Computed values

Compound  Symmetry  Functional  Result
CsCuNpSe3  Cmcm  r2SCAN+rVV10  quadrupole coupling size (Cu) 3.27 MHz; highest NQR line (Cu) 1.70 MHz
LaCoNi2Ga4  R-3m  r²SCAN  quadrupole coupling size (Co) 4.38 MHz; highest NQR line (Co) 0.925 MHz; field gradient Vzz (Ni) -0.32 ×10²¹ V/m²; field gradient's asymmetry (Ni) 0.35; quadrupole coupling size (Ni) 1.26 MHz; highest NQR line (Ni) 0.644 MHz
CuUAsN  No. 129  r²SCAN  quadrupole coupling size (As) 17.3 MHz; highest NQR line (As) 8.67 MHz; field gradient Vzz (N) 0.07 ×10²¹ V/m²; field gradient's asymmetry (N) 0.00; quadrupole coupling size (N) 0.035 MHz; highest NQR line (N) 0.026 MHz
Al3PtLa2  No. 166  r²SCAN  quadrupole coupling size (Al) 4.73 MHz; highest NQR line (Al) 1.42 MHz
VGaO3  No. 11  r2SCAN+U  quadrupole coupling size (V) 7.18 MHz; highest NQR line (V) 1.49 MHz
CuNiCrO4  Imma  r2SCAN+U  quadrupole coupling size (Ni) 7.51 MHz; highest NQR line (Ni) 3.76 MHz; field gradient Vzz (Cr) -1.78 ×10²¹ V/m²; field gradient's asymmetry (Cr) 0.42; quadrupole coupling size (Cr) 6.45 MHz; highest NQR line (Cr) 3.32 MHz
KCuO  I4/mmm  r²SCAN  quadrupole coupling size (Cu) 48.5 MHz; highest NQR line (Cu) 24.3 MHz; field gradient Vzz (O) -5.81 ×10²¹ V/m²; field gradient's asymmetry (O) 0.16; quadrupole coupling size (O) 3.59 MHz; highest NQR line (O) 1.07 MHz
Ti2NiPtCu2Al2  P-4m2  r²SCAN  quadrupole coupling size (Ni) 1.84 MHz; highest NQR line (Ni) 0.921 MHz; field gradient Vzz (Al) 0.19 ×10²¹ V/m²; quadrupole coupling size (Al) 0.679 MHz; highest NQR line (Al) 0.203 MHz
Ga2Rh4CaSi  No. 166  r²SCAN  quadrupole coupling size (Ga) 30.0 MHz; highest NQR line (Ga) 15.0 MHz; field gradient Vzz (Si) -3.70 ×10²¹ V/m²; field gradient's asymmetry (Si) 0.00
Ru3Nb2Ca  No. 123  r²SCAN  quadrupole coupling size (Nb) 13.1 MHz; highest NQR line (Nb) 2.18 MHz
TiPd2Sb  No. 123  r²SCAN  quadrupole coupling size (Ti) 8.21 MHz; highest NQR line (Ti) 1.76 MHz; field gradient Vzz (Sb) 19.4 ×10²¹ V/m²; field gradient's asymmetry (Sb) 0.00; quadrupole coupling size (Sb) 255 MHz; highest NQR line (Sb) 76.6 MHz
Al2PdYb  No. 63  r²SCAN  quadrupole coupling size (Al) 6.32 MHz; highest NQR line (Al) 1.84 MHz